Q: What does PET-MAD-S 1.6 (machine-learned potential) give for RhTaZr₂ (Cmmm)?
A: The volume is 19.0 Å³/atom.

Task: estimate the DFT (PBEsol) result for Ge₂W (I4/mmm) (+1% biaxial strain parallel to (001)).
Answer: lowest optical phonon at the zone centre (negative if imaginary) 162.3 cm⁻¹

Task: estimate the DFT (r2SCAN) result for CaGe₂Pt₄ (P4₂/mnm).
Answer: nearest neighbours (Pt–Ge) 2.50 Å and nearest neighbours (Ca–Ge) 3.04 Å

Q: What does DFT (PBEsol) give for Bi₂S₂Se (Immm) (remark: doubtful)?
A: The mean electron effective mass is 0.16 m_e.